Compound, Symmetry, System, Method, Remark, Result
AlAu₂Ti₅, I4/mmm, -, DFT-r2SCAN, -, Fermi-level DOS including spin-orbit effects 0.50 per eV per atom
rhombohedral As₂Te₃, -, "sheet, N = 2 layers", HISS+SOC, -, surface ionization potential (IP) 5.02 eV
PdNaH₂, P4/mmm, -, DFT-r2SCAN, -, calculated VBM–CBM gap 0.00 eV
CuNiO2, C2/m, -, r2SCAN+U, without LO-TO splitting, highest Γ-point phonon frequency 570 cm^-1
monoclinic HfO₂, -, complex of a La-for-Hf substitution and an O monovacancy, DFT-r2SCAN, -, "lowest calculated energy vs. the NN pair (charge +1, separation 4.87 Å) 1.12 eV; lowest calculated energy vs. the NN pair (charge +1, separation 4.98 Å) 1.06 eV"
MgCaBa₄, P4/mmm, -, DFT-r2SCAN, -, incompressibility 11 GPa
TiN(100) grown on La₄O₄Se₃(100), -, -, r2SCAN+rVV10, this method failed a lab check: work of separation, interface separation energy 1.11 J/m²
ZnZr₇, P4/mmm, -, DFT-r2SCAN, -, formation energy from the elements -0.01 eV atom⁻¹
PdHfAs, P6̄2m, -, DFT-r2SCAN, -, average on-site force constant of Hf 117 N/m; average on-site force constant of Pd 102 N/m; average on-site force constant of As 162 N/m
AuPd₈Ca₃, R3m, -, DFT-r2SCAN, -, interband part of Im ε(ω) at a photon energy of 0.5 eV 93; interband part of Im ε(ω) at a photon energy of 0.75 eV 50; interband part of Im ε(ω) at a photon energy of 1 eV 33; interband part of Im ε(ω) at a photon energy of 1.25 eV 32; interband part of Im ε(ω) at a photon energy of 1.5 eV 25; interband part of Im ε(ω) at a photon energy of 2 eV 15
Pr₂SiO₄Te, P2₁/c, -, DFT-r2SCAN, -, Pugh ratio (K/G) 2.13; longitudinal wave speed cL 4.78 km s⁻¹; S-wave velocity VS 2.57 km s⁻¹; vm 2.87 km s⁻¹; Debye temp. 328 K; minimum lattice thermal conductivity κ_min 0.81 W/mK
Ba₄AsS₃, Pm3̄m, -, PET-MAD-S 1.6 (machine-learned potential), without LO-TO splitting, highest Γ-point phonon frequency 175 cm^-1